Simulation summary

## CaAg5Sn2 [Immm]
r2SCAN results
energy above hull: 99 meV/atom
cohesive energy: 2.98 eV/atom
states at Fermi level: 0.37 per eV per atom
unenhanced Sommerfeld coefficient: 6.88 mJ/(mol K²)
density: 7.64 g/cm³
formation energy with spin-orbit coupling: -0.113 eV/atom

## Ti$_{2}$Ta$_{3}$W$_{2}$ [C2/m]
r2SCAN results
energy above hull: 69 meV/atom
cohesive energy: 7.02 eV/atom
states at Fermi level: 1.15 per eV per atom
unenhanced Sommerfeld coefficient: 18.97 mJ/(mol K²)
density: 14.02 g/cm³
formation energy with spin-orbit coupling: 0.005 eV/atom

## SrCu$_{5}$Si$_{2}$ [Immm]
r2SCAN results
energy above hull: 75 meV/atom
cohesive energy: 4.00 eV/atom
states at Fermi level: 0.36 per eV per atom
unenhanced Sommerfeld coefficient: 6.72 mJ/(mol K²)
density: 6.15 g/cm³

## Nb$_{2}$W [Fmmm]
r2SCAN results
energy above hull: 21 meV/atom
cohesive energy: 6.96 eV/atom
states at Fermi level: 0.95 per eV per atom
unenhanced Sommerfeld coefficient: 6.72 mJ/(mol K²)
density: 11.91 g/cm³
formation energy with spin-orbit coupling: -0.011 eV/atom

## L12 Pd$_{3}$Pb
PBEsol+DMFT results
electronic heat capacity coefficient γ: 1.004 mJ/(mol K²)

## ZrV$_{3}$O$_{9}$ [Cc]
r²SCAN+U results
vibrational entropy (50 K): 31 J/(mol K)
vibrational entropy (100 K): 84 J/(mol K)
vibrational entropy (200 K): 191 J/(mol K)
vibrational entropy (298 K): 278 J/(mol K)
vibrational entropy (600 K): 467 J/(mol K)
vibrational entropy (1000 K): 623 J/(mol K)

## Li5YS4 [P2/m], element: Li
harmonic phonons in HSE06 (as a correction to r²SCAN's) results
ratio of the lowest phonon gap's upper edge to its lower (1 if there is no gap) by HSE06: 1
zero-point energy by HSE06: 47.9 meV per atom
vibrational entropy at 298 K by HSE06: 243 J/(mol K)
harmonic heat capacity at 298 K by HSE06: 216 J/(mol K)
mean frequency of Li's vibrations by HSE06: 313 cm⁻¹
mean force constant of Li by HSE06: 45.2 N/m

## Y$_{6}$P$_{5}$F [C2/m]
r2SCAN results
energy above hull: 48 meV/atom
cohesive energy: 5.56 eV/atom
states at Fermi level: 0.27 per eV per atom
unenhanced Sommerfeld coefficient: 7.6 mJ/(mol K²)
density: 4.45 g/cm³

## HfTiCoIn [P4mm], +1% uniaxial strain along [110]
PBEsol+DMFT results
electronic heat capacity coefficient γ: 13.484 mJ/(mol K²)

## YAu2Zn5 [Immm]
r2SCAN results
energy above hull: 33 meV/atom
cohesive energy: 2.68 eV/atom
states at Fermi level: 0.34 per eV per atom
unenhanced Sommerfeld coefficient: 6.48 mJ/(mol K²)
density: 9.56 g/cm³
formation energy with spin-orbit coupling: -0.406 eV/atom

## lacunar spinel GaV$_{4}$S$_{8}$ [F-43m]
r2SCAN results
vibrational entropy (50 K): 17 J/(mol K)
vibrational entropy (100 K): 74 J/(mol K)
vibrational entropy (200 K): 207 J/(mol K)
vibrational entropy (298 K): 312 J/(mol K)
vibrational entropy (600 K): 523 J/(mol K)
vibrational entropy (1000 K): 684 J/(mol K)

## Sr$_{3}$NiScO$_{6}$ [C2/c]
r²SCAN+U results
vibrational entropy (50 K): 12 J/(mol K)
vibrational entropy (100 K): 55 J/(mol K)
vibrational entropy (200 K): 153 J/(mol K)
vibrational entropy (298 K): 235 J/(mol K)
vibrational entropy (600 K): 408 J/(mol K)
vibrational entropy (1000 K): 543 J/(mol K)

## RuOCl$_{2}$ [Immm]
PBEsol+DMFT results
electronic heat capacity coefficient γ: 2.916 mJ/(mol K²)

## Cd4ZnTe5 [R3m]
r²SCAN+rVV10 results
isochoric heat capacity (50 K): 128 J/(mol K)
isochoric heat capacity (100 K): 201 J/(mol K)
isochoric heat capacity (200 K): 235 J/(mol K)
isochoric heat capacity (298 K): 243 J/(mol K)
isochoric heat capacity (600 K): 248 J/(mol K)
isochoric heat capacity (1000 K): 249 J/(mol K)

## Sc$_{4}$Zr$_{3}$TaN$_{8}$ [R-3m]
r2SCAN results
energy above hull: 49 meV/atom
cohesive energy: 6.96 eV/atom
states at Fermi level: 0.26 per eV per atom
unenhanced Sommerfeld coefficient: 9.9 mJ/(mol K²)
density: 6.75 g/cm³
formation energy with spin-orbit coupling: -1.996 eV/atom

## ZrTiNi$_{4}$Te$_{6}$ [Pm]
PBEsol+DMFT results
electronic heat capacity coefficient γ: 40.21 mJ/(mol K²)

## Ni$_{3}$InSn$_{2}$ [P6/mmm]
PBEsol+DMFT results
electronic heat capacity coefficient γ: 5.202 mJ/(mol K²)

## FePdSe4 [R-3]
PBEsol+DMFT results
electronic heat capacity coefficient γ: 16.458 mJ/(mol K²)

## Cr$_{2}$AlC MAX phase, double counting: fixed, bands: pbesol, kelvin: 600
PBEsol+DMFT at 600 K with a fixed double counting, paramagnetic results
paramagnet's gap by DMFT: 0.0 eV
mass enhancement by DMFT: 1.38
electronic heat capacity coefficient γ by DMFT, per formula unit: 9.2 mJ/(mol K²)
paramagnet's largest lasting local moment along one axis by DMFT: 0.35 μB
largest instantaneous local moment along one axis by DMFT: 1.934 μB
experimental value: Cr2AlC (Cr2AlC type, P63/mmc): Sommerfeld coefficient = 15.12 mJ/(mol K²) (specific heat); Cr2AlC (MAX phase, P63/mmc): band gap = 0 eV (a metal, no gap)

## V$_{3}$Se$_{2}$Te$_{4}$ [P-6m2]
PBEsol+DMFT results
electronic heat capacity coefficient γ: 57.249 mJ/(mol K²)

## Bi2O2Te [I4/mmm]
PBEsol results
lowest optical phonon at the zone centre (negative if imaginary): 55.03 cm⁻¹
mean linear thermal expansion coefficient at 300 K: 16.79 10⁻⁶/K
mean Grüneisen parameter at 300 K: 2.079
heat capacity at constant pressure at 300 K: 117.55 J/(mol K)
entropy at 298.15 K: 180.35 J/(mol K)

## Ca3Rh6Sn5 [Pmmn]
r2SCAN results
energy above hull: 13 meV/atom
cohesive energy: 4.58 eV/atom
states at Fermi level: 0.34 per eV per atom
unenhanced Sommerfeld coefficient: 11.1 mJ/(mol K²)
density: 7.64 g/cm³
formation energy with spin-orbit coupling: -0.639 eV/atom

## Sr$_{2}$PtSn$_{3}$ [Cm]
r2SCAN results
energy above hull: 72 meV/atom
cohesive energy: 3.91 eV/atom
states at Fermi level: 0.30 per eV per atom
unenhanced Sommerfeld coefficient: 4.26 mJ/(mol K²)
density: 7.32 g/cm³
formation energy with spin-orbit coupling: -0.721 eV/atom

## amorphous (SiO$_{2}$)$_{0.81}$(Li$_{2}$O)$_{0.125}$(Y$_{2}$O$_{3}$)$_{0.065}$
r²SCAN+rVV10 results
remark: a learned potential made the glass
vibrational entropy at 300 K: 1.84 k_B per atom
zero-point energy: 95.6 meV/atom

## FeSi [P6$_{3}$/mmc]
PBEsol+DMFT results
electronic heat capacity coefficient γ: 8.028 mJ/(mol K²)
experimental value: FeSi (cubic, P213): Sommerfeld coefficient = 5.1 mJ/(mol K²) (linear term below 0.1 K, from defect-induced carriers)

## cubic Nb$_{3}$Sn
PBEsol+DMFT results
electronic heat capacity coefficient γ: 22.608 mJ/(mol K²)
experimental value: Sommerfeld coefficient = 54 mJ/(mol K²) (0 K, sintered powder, in 52 kG field)

## monoclinic Ni$_{4}$B$_{3}$
r2SCAN results
energy above hull: 0.0 meV/atom
cohesive energy: 5.59 eV/atom
states at Fermi level: 0.39 per eV per atom
unenhanced Sommerfeld coefficient: 6.44 mJ/(mol K²)
density: 7.60 g/cm³
experimental value: density = 7.43 g/cm³ (monoclinic, theoretical density from lattice)

## Th$_{4}$OsRhTe$_{2}$ [P2/m]
r²SCAN+rVV10 results
energy above hull: 0.0 meV/atom
cohesive energy: 6.66 eV/atom
states at Fermi level: 0.52 per eV per atom
unenhanced Sommerfeld coefficient: 9.84 mJ/(mol K²)
density: 10.61 g/cm³
formation energy with spin-orbit coupling: -1.049 eV/atom

## Sc$_{4}$SiSe$_{3}$ [I4/mmm], element: Si
r²SCAN, harmonic, at constant volume results
harmonic heat capacity at 298 K by r2SCAN: 184.8 J/(mol K)

## Au9In4 with Ag on 14 of 36 Au sites and Ga on 3 of 16 In sites
r2SCAN results
remark: it fails the test of stability
volume change on forming from the elements: -5.57 %
heat of formation: -0.157 eV/atom
energy above competing phases: 0.0027 eV/atom

## rocksalt ScS [Fm-3m]
r²SCAN, harmonic results
ratio of the lowest phonon gap's upper edge to its lower (1 if there is no gap) by r2SCAN: 1.53
zero-point energy by r2SCAN: 41.4 meV per atom
vibrational entropy at 298 K by r2SCAN: 53.4 J/(mol K)

## Nb$_{2}$MoSi$_{2}$ [P4/mbm]
PET-MAD corrected by r²SCAN, by thermodynamic integration results
melting point: 1990 K
heat of fusion by a potential corrected by DFT: 157.0 kJ/mol
change of volume on melting by a potential corrected by DFT: 4.6 %